Calculated properties

tetragonal Zr5S4 [I4/m]
functional: r²SCAN
formation energy relative to the convex hull: 210 meV per atom
atomization energy per atom: 5.92 eV/atom
DOS(EF): 0.71 per eV per atom
band-structure Sommerfeld coefficient γ_band: 15.03 mJ/(mol K²)
density ρ: 5.24 g/cm3

tetragonal PdPtZn [I4mm]
functional: r²SCAN
formation energy relative to the convex hull: 7 meV per atom
atomization energy per atom: 4.21 eV/atom
DOS(EF): 0.35 per eV per atom
band-structure Sommerfeld coefficient γ_band: 2.46 mJ/(mol K²)
density ρ: 14.15 g/cm3
ΔEf with SOC: -0.441 eV/atom

rhombohedral β-CuCNS
functional: GGA-PBEsol
frequency of the lowest Γ-point optical mode (negative values denote imaginary frequencies): 129.3 cm-1
coefficient of linear expansion at room temperature averaged over the three principal axes: 9.812 ×10⁻⁶ K⁻¹
linear thermal expansion coefficient perpendicular to the c axis at room temperature: 18.17 ×10⁻⁶ K⁻¹
linear thermal expansion coefficient parallel to the c axis at room temperature: -6.906 ×10⁻⁶ K⁻¹
thermodynamic Grüneisen parameter γth at room temperature: 0.726
constant-pressure heat capacity at room temperature: 77.92 J/(mol K)

cubic K2HfRuO6 [Fm-3m]
functional: PBEsol+DMFT
electronic heat capacity coefficient: 33.30 mJ/(mol K²)